Simulation summary

With r2SCAN meta-GGA, we obtain for MnPt2Zn [P4/mmm] a mean interband ε2 from 800 to 2500 nm of 35. With r2SCAN meta-GGA, we obtain for RhPtCu [P3m1] a mean interband ε2 from 800 to 2500 nm of 67. Calculations on MgRh6Bi4 [P-6m2] with r2SCAN meta-GGA yield a mean interband ε2 from 800 to 2500 nm of 33. Calculations on UCr2Si2 [I4/mmm] with r2SCAN meta-GGA yield a mean interband ε2 from 800 to 2500 nm of 24.